Calculated properties

Formula; Symmetry; Method; Result
hexagonal SnNi; No. 191; MACE-MPA-0 (machine-learned potential); min. optical phonon freq. at Γ (imag. as negative) 71.39 cm^-1
tetragonal TiSb₂; No. 129; r²SCAN; E_form -0.3 eV per atom